First-principles data

[r2SCAN+rVV10] Bi2ZnO4 (C2/m): maximum acousto-optic figure of merit M2 for longitudinal waves = 48.20 10⁻¹⁵ s³/kg, maximum Brillouin figure of merit n⁷p²/(ρv) = 778.8 10⁻⁹ m² s/kg, pressure derivative of the average refractive index (dn/dP) = 14.60 10⁻³ per GPa, max. stress optical coefficient (SOC) = 21.67 per TPa
[r2SCAN+rVV10] zinc blende magnesium selenide (F-43m): maximum acousto-optic figure of merit M2 for longitudinal waves = 0.22 10⁻¹⁵ s³/kg, maximum Brillouin figure of merit n⁷p²/(ρv) = 10.7 10⁻⁹ m² s/kg, pressure derivative of the average refractive index (dn/dP) = 1.04 10⁻³ per GPa, max. stress optical coefficient (SOC) = 10.1 per TPa